DFT results

Pb1 Pd9 (Cmmm), compare: mixture / RPBE against the same mixture relaxed again / RPBE reaction energy for formation from the competing phases: 16 meV/atom